{"compound": "monoclinic MnBr4", "space_group": "P2/c", "method": "r2SCAN+U+rVV10", "magnetisation [T]": 0.26, "spin polarisation at Fermi level [%]": 100}
{"compound": "orthorhombic Sc3As2", "space_group": "Pnma", "method": "r2SCAN", "magnetisation [T]": 0.094, "spin polarisation at Fermi level [%]": -4}
{"compound": "CsNaN4", "space_group": "I41/amd", "method": "r2SCAN", "magnetisation [T]": 0.17, "spin polarisation at Fermi level [%]": 55}
{"compound": "SrPuO3", "space_group": "Pnma", "method": "r2SCAN", "magnetisation [T]": 0.59}
{"compound": "rhombohedral Y8C3N", "space_group": "R-3m", "method": "r2SCAN+rVV10", "magnetisation [T]": 0.060, "spin polarisation at Fermi level [%]": -4}
{"compound": "orthorhombic La2MgZn2", "space_group": "Cmmm", "method": "r2SCAN", "magnetisation [T]": 0.096, "spin polarisation at Fermi level [%]": 15}
{"compound": "rhombohedral Sc4Co2NiIr", "space_group": "R-3m", "method": "r2SCAN", "magnetisation [T]": 0.13, "spin polarisation at Fermi level [%]": 49}
{"compound": "tetragonal MnCo3Al4", "space_group": "P4/mmm", "method": "r2SCAN", "magnetisation [T]": 0.24, "spin polarisation at Fermi level [%]": -11}
{"compound": "monoclinic iron tetrafluoride", "space_group": "C2/c", "method": "r2SCAN+U", "magnetisation [T]": 0.00, "lead of parallel spins over the best other order [meV per magnetic atom]": -17}
{"compound": "hexagonal Ti2Co12P7", "space_group": "P-6", "method": "r2SCAN", "magnetisation [T]": 0.37, "spin polarisation at Fermi level [%]": 35}
{"compound": "tetragonal MnNi6Ir", "space_group": "P4/mmm", "method": "r2SCAN", "magnetisation [T]": 1.25, "spin polarisation at Fermi level [%]": -65}
{"compound": "rhombohedral V3Fe4Ga", "space_group": "R-3m", "method": "r2SCAN", "magnetisation [T]": 0.57, "spin polarisation at Fermi level [%]": -6}
{"compound": "cubic CrIr3", "space_group": "Pm-3m", "method": "r2SCAN", "magnetisation [T]": 0.28, "size of the spin polarisation at Fermi level [%]": 46, "lead of parallel spins over the best other order [meV per magnetic atom]": 98}
{"compound": "cubic Cs3Pu4Cl12", "space_group": "Im-3", "method": "r2SCAN+U", "magnetisation [T]": 0.38, "spin polarisation at Fermi level [%]": 100}
{"compound": "tetragonal CeMn2UO8", "space_group": "I-4", "method": "r2SCAN+U", "magnetisation [T]": 0.64}
{"compound": "La2MnGa6", "space_group": "Fm-3m", "method": "r2SCAN", "magnetisation [T]": 0.18, "spin polarisation at Fermi level [%]": 8}
{"compound": "Ni7Al", "space_group": "Fm-3m", "method": "r2SCAN", "magnetisation [T]": 0.54, "spin polarisation at Fermi level [%]": -64}
{"compound": "orthorhombic CrCo2Ni5", "space_group": "Pbam", "method": "r2SCAN", "magnetisation [T]": 0.47, "spin polarisation at Fermi level [%]": -64}
{"compound": "monoclinic CsBeVTe3", "space_group": "P2_1/m", "method": "r2SCAN+rVV10", "magnetisation [T]": 0.12}
{"compound": "Ag2CdGaF8", "space_group": "P2/m", "method": "r2SCAN", "magnetisation [T]": 0.068}
{"compound": "monoclinic Cs3NiBr5", "space_group": "C2/m", "method": "r2SCAN+U+rVV10", "magnetisation [T]": 0.069}
{"compound": "rhombohedral yttrium dichloride", "space_group": "R3m", "method": "r2SCAN+rVV10", "magnetisation [T]": 0.15}
{"compound": "ScMnFeGe2", "space_group": "I-4m2", "method": "r2SCAN", "magnetisation [T]": 0.76, "spin polarisation at Fermi level [%]": 28}
{"compound": "orthorhombic Zr6Mn2Pt", "space_group": "Immm", "method": "r2SCAN", "magnetisation [T]": 0.15, "spin polarisation at Fermi level [%]": -11}
{"compound": "monoclinic Tl2NiPu3O12", "space_group": "C2/m", "method": "r2SCAN", "magnetisation [T]": 0.23}
{"compound": "Fe2Co3Ir4", "space_group": "C2/m", "method": "r2SCAN", "magnetisation [T]": 1.27, "spin polarisation at Fermi level [%]": -4}
{"compound": "monoclinic Eu(NH3)2Br2", "space_group": "C2/m", "method": "r2SCAN+rVV10", "magnetisation [T]": 0.45}
{"compound": "trigonal AcCrMoO6", "space_group": "P312", "method": "r2SCAN+U", "magnetisation [T]": 0.28}
{"compound": "Sr7CaCo4Fe4O24", "space_group": "R3m", "method": "r2SCAN+U", "magnetisation [T]": 0.73, "spin polarisation at Fermi level [%]": 73}
{"compound": "TaFe4Pt", "space_group": "F-43m", "method": "r2SCAN", "magnetisation [T]": 1.37, "spin polarisation at Fermi level [%]": 22}
{"compound": "rhombohedral Bi6GaO12", "space_group": "R-3", "method": "r2SCAN", "magnetisation [T]": 0.073, "spin polarisation at Fermi level [%]": 3}
{"compound": "orthorhombic La2CoP", "space_group": "Amm2", "method": "r2SCAN", "magnetisation [T]": 0.029, "spin polarisation at Fermi level [%]": -40}